{"compound": "δ-NbNi₃", "system": "ε_biax = -1.6% in the (010) plane", "method": "PET-OMat-S (machine-learned potential)", "ΔE vs. the undeformed cell [meV atom⁻¹]": 7.985, "mean in-plane stress σ∥ (positive = tensile) [GPa]": -6.497}